1. wurtz-stannite Ag2CdSiS4, negative charge carriers (e⁻): HSE06+SOC Seebeck coefficient (1e+18 cm⁻³ doping, 600 K) -396 μV K⁻¹, Seebeck coefficient (1e+19 cm⁻³ doping, 600 K) -206 μV K⁻¹, Seebeck coefficient (1e+20 cm⁻³ doping, 600 K) -68 μV K⁻¹
2. Y3Zr [Pmm2]: DFT-r2SCAN resistivity ρ at 300 K 79 uOhm cm
3. SrY2Te4 [I-42d]: DD-RSH-CAM with spin-orbit coupling computed electronic band gap 1.6 eV
4. Tl2AsOF5 [I4mm]: r2SCAN+rVV10 NN As–O separation 1.67 Å, NN As–F separation 1.79 Å, NN Tl–O separation 2.90 Å